First-principles data

Within HSE06 with spin–orbit coupling, n-type carriers in H6 K2 N3 Na1 (space group #84) is found to have a Seebeck coefficient S at T = 900 K and doping concentration 1e+18 cm⁻³ of -545 μV/K, a Seebeck coefficient S at T = 900 K and doping concentration 1e+19 cm⁻³ of -348 μV/K and a Seebeck coefficient S at T = 900 K and doping concentration 1e+20 cm⁻³ of -165 μV/K.
the As1 O13 Pb4 Sn2 Ta1 (010) surface (space group #31) was studied in r2SCAN, where its valence band maximum below the vacuum level equals 6.1 eV.
Co3 Sn5 Y2 (space group #36) was studied in r2SCAN, where its N_4d(EF) of Y in states/(eV·Y atom) equals 0.44, its N_3d(EF) of Co in states/(eV·Co atom) equals 0.96, its N_5s(EF) of Sn in states/(eV·Sn atom) equals 0.036 and its N_5p(EF) of Sn in states/(eV·Sn atom) equals 0.24.
Mn4 Ta3 Ti1 (space group #123) was studied in r2SCAN, where its avg. Im ε_inter for λ from 800 to 2500 nm equals 15.
Cu3 Li1 S4 Ti1 (space group #215) was studied in SCAN, where its calculated minimum direct energy gap equals 2.15 eV.
manganese disulfide (space group #11) was studied in vdW-DF3-opt2, where its magnetic moment per atom equals 0.0 μ_B/atom.
Within r2SCAN with HSE06 band edges, vanadium at the Sn position in Ca2 O6 Pt1 Sn1 (space group #14) (growth conditions giving the lowest defect formation energy) is found to have a formation energy with the Fermi level at midgap of 1.18 eV.
Within HSE06, the Cd1 Hg2 Se1 Te2 (100) surface (space group #36) (13.5-Å-thick slab) is found to have a surface electron affinity χ of 4.3 eV.
Co2 O8 P2 Ra1 (space group #148) was studied in r2SCAN+U, where its volume equals 13 Å3/atom.
Cu1 Rh1 Si1 (space group #62) (spin-orbit: if heavy) was studied in phonons alone in r2SCAN, at 300 K, where its resistivity due to electron-phonon scattering at 300 K equals 22.86 μΩ-cm and its 300 K mean free path of conduction electrons equals 6.5 nm.
Within r2SCAN+rVV10, C9H13NO3S2 (space group #31) is found to have an energy above the hull (EAH) of 193 meV per atom, a cohesive energy (E_coh) of 4.52 eV/atom and a mass per unit volume of 1.60 g cm⁻³.
Within r2SCAN with HSE06 band edges, Y vacancy in YZnAsO (space group P4/nmm) (in the growth that favours it most) is found to have a formation energy (charge 0, Fermi level at VBM) of 4.81 eV, a formation energy (charge -1, Fermi level at VBM) of 4.82 eV, a formation energy (charge -2, Fermi level at VBM) of 4.85 eV and a formation energy (charge -3, Fermi level at VBM) of 4.93 eV.